Simulation summary

In3Ga3P5As (P3m1) by DFT (PBEsol) → cell volume V (12 atoms) 277.5 Å³
ZnIn$_{2}$GeAs$_{4}$ (I$\bar{4}$2m, #121) by DFT (PBEsol) → conventional cell volume 403.8 Å³, number of atoms in the cell 16
HfTi$_{2}$Zn$_{3}$ (P$\bar{3}$m1, #164) by DFT (PBEsol) → unit cell volume (Z = 1) 94.40 Å³
B1 cerium nitride by rVV10 → conventional cell volume (8 atoms) 133.4 Å³
La$_{2}$FeIr$_{3}$As$_{4}$ (P$\bar{4}$m2, #115) by r2SCAN meta-GGA → unit cell volume (10 atoms) 187.6 Å³
tetragonal Au2SeSO8 (#81) by SOGGA → unit cell volume (12 atoms) 168.6 Å³
Mg$_{2}$Cu (Fddd, #70) by DFT (PBEsol) → cell volume V 844.8 Å³, number of atoms in the cell 48
Rb$_{2}$ZnCl$_{2}$Br$_{2}$ (I4/mmm, #139) by r²SCAN+rVV10 → volume of the unit cell 410.5 Å³, number of formula units Z 2, volume per atom 29.32 Å³
La4Zn2In (R-3m) by HSE06 hybrid DFT → unit cell volume (hexagonal axes, Z = 3) 637.5 Å³
CsNaMg$_{2}$AsP (Imm2, #44) by r2SCAN meta-GGA → unit cell volume 678.1 Å³, number of formula units Z 4
NbIr$_{3}$AlSi (I4/mmm, #139) by r2SCAN meta-GGA → conventional cell volume (24 atoms) 336.4 Å³
Ti9Ru15Ge8 (P42/nnm) by r2SCAN meta-GGA → unit cell volume (64 atoms) 888.3 Å³
MgSiAsP (Pmc2$_{1}$, #26) by r²SCAN+rVV10 → unit cell volume 176.6 Å³, number of atoms in the cell 8
Al$_{2}$InGaO$_{6}$ (R3, #146) by DFT (PBE) → cell volume V (hexagonal axes) 301.3 Å³, number of atoms in the cell 30
Co3Pd2Ni3 (Pmmm) by PET-OMat-S (machine-learned potential) → unit cell volume 96.50 Å³, number of atoms in the cell 8
Ba$_{2}$CaB$_{2}$Se$_{6}$ (C2/m, #12) by HSE06 hybrid DFT → unit cell volume 611.4 Å³, number of formula units Z 2
ilmenite nickel titanate by optB88-vdW → volume of the conventional unit cell (hexagonal axes, Z = 6) 303.6 Å³
LaGaB$_{2}$O$_{6}$ (R3, #146) by DFT (PBE) → cell volume (hexagonal axes, Z = 3) 361.2 Å³
KN3 (R-3m) by DFT (PBE) → unit-cell volume (hexagonal axes) 256.4 Å³, number of formula units Z 3
Mn$_{4}$Co$_{3}$IrSi$_{4}$ (Pm, #6) by PET-OMat-S (machine-learned potential) → volume of the unit cell (12 atoms) 149.6 Å³
ScI$_{3}$ (scandium iodide) (P2$_{1}$/c, #14) by r²SCAN+rVV10 → conventional cell volume (16 atoms) 716.3 Å³
Sr3Ga2SnPb (Imm2) by PET-OMAD-S (machine-learned potential) → cell volume V (Z = 2) 427.4 Å³
tetragonal InZrSc2O (#123) by r2SCAN meta-GGA → cell volume V (Z = 1) 88.49 Å³, volume per atom 17.70 Å³
LiFeSn$_{2}$O$_{6}$ (R3, #146) by DFT (PBEsol) (remark: not the ground state) → conventional cell volume (hexagonal axes, 30 atoms) 335.1 Å³
YCl (R-3m) by DFT (PBEsol) → unit cell volume (hexagonal axes) 344.4 Å³, number of atoms in the cell 12, volume per atom 28.70 Å³
CdZn$_{5}$Se$_{6}$ (R3, #146) by Stillinger-Weber (force field) → unit cell volume (hexagonal axes, Z = 3) 846.8 Å³
B2 NiMn by MACE-MPA-0 (machine-learned potential) → unit cell volume (2 atoms) 25.26 Å³
MnFeNi$_{2}$ (I$\bar{4}$m2, #119) by MEAM (force field) → unit cell volume (8 atoms) 92.75 Å³
HfZr$_{3}$Pd$_{2}$ (P4mm, #99) by SevenNet-0 (machine-learned potential) → unit cell volume 120.8 Å³, number of formula units Z 1, volume per atom 20.14 Å³
Ga3Sb2 (P-3m1) by SCAN → unit cell volume 123.3 Å³, number of atoms in the cell 5
Mn$_{3}$Al$_{2}$Si (Cmmm, #65) by rVV10 → volume of the conventional unit cell 151.2 Å³, number of formula units Z 2
RbLiAg$_{2}$Se$_{2}$ (C2/m, #12) by HISS+SOC → cell volume V 396.4 Å³, number of atoms in the cell 12, volume per atom 33.03 Å³